First-principles data

Within r2SCAN+rVV10, monoclinic Cr2RuS5 (space group P21/c) is found to have a volume of the unit cell of 514.9 Å³ and a number of atoms in the cell of 32.
hexagonal NbAuIn (space group P63/mmc) was studied in GGA-PBEsol, where its volume of the unit cell equals 110.0 Å³, its number of formula units Z equals 2 and its volume per atom equals 18.34 Å³.
Within r²SCAN, cubic Ti6IrAu (space group Pm-3) is found to have a volume of the unit cell of 128.8 Å³ and a number of atoms in the cell of 8.
Within r²SCAN, trigonal NbV5 (space group P-3m1) is found to have a volume of the unit cell of 84.42 Å³ and a number of atoms in the cell of 6.
rhombohedral YSc2Ga2N5 (space group R-3m) was studied in GGA-PBE, where its volume of the unit cell (hexagonal axes, 30 atoms) equals 345.4 Å³ and its volume per atom equals 11.51 Å³.
monoclinic Sb2S3 (space group C2/m) was studied in r2SCAN+D3(BJ), where its volume of the unit cell (20 atoms) equals 507.9 Å³.
Within PET-MAD-S 1.6 (machine-learned potential), rhombohedral InGaAl3N5 (space group R3m) is found to have a volume of the unit cell (hexagonal axes) of 348.7 Å³ and a number of formula units Z of 3.
monoclinic Sn2Si4GeC (space group Pm) was studied in N12, where its volume of the unit cell equals 162.2 Å³, its number of formula units Z equals 1 and its volume per atom equals 20.27 Å³.